Formula, Symmetry, Functional, Result
GeSe, "P6_3mc, hexagonal", r²SCAN+rVV10, unit cell volume (4 atoms) 122.9 Å³; volume per atom 30.72 Å³
Sc2HfN, C2/m, r²SCAN, unit cell volume 2504 Å³; number of atoms in the cell 144